DFT results

| Compound | Space group | Functional | Remark | Magnetic moment per formula unit [μB] |
|---|---|---|---|---|
| BeCO3 | P3121 | PBE0 | - | 0.00 |
| alpha-sodium aluminate | - | r²SCAN+rVV10 | - | 0.00 |
| Li5Zn2Ni3In5O15 | Cm | r²SCAN | - | 0.00 |
| Hf3Al4C6 | R-3m | r²SCAN | - | 0.00 |
| LiBeP | P4/nmm | r²SCAN | - | 0.00 |
| CsLiMgH4 | R3m | r²SCAN | - | 0.00 |
| Y2AuSe | R-3m | r²SCAN | - | 0.00 |
| YRu3AlBi | P-6m2 | HSE | another spin order may be lower | 1.47 |
| Zr2VSe6 | R-3 | r²SCAN+D3(BJ)+SOC | another spin order may be lower | 1.15 |
| Nb4N5 | I4/m | r²SCAN | - | 0.00 |
| HfVB2 | Amm2 | r²SCAN | - | 0.00 |
| HfZrCO | R3m | r²SCAN | - | 0.00 |